Computed values

With a hydrogen-like model (on r²SCAN's band mass), we obtain for an Al antisite on the Mg site in magnesium aluminate spinel (remark: a hydrogen-like estimate) a donor level below the CBM (DD-RSH-CAM) of 0.09 eV and a DD-RSH-CAM energy separation between the deepest defect level and the nearer of the VBM and CBM of 0.09 eV. Calculations on Se in an interstitial position in CuAu-ordered GaAs0.5P0.5 with the study of a defect in DD-RSH-CAM (with r²SCAN's lattice and size correction) yield a donor level below the CBM (DD-RSH-CAM) of 1.75 eV and a DD-RSH-CAM energy separation between the deepest defect level and the nearer of the VBM and CBM of 0.17 eV.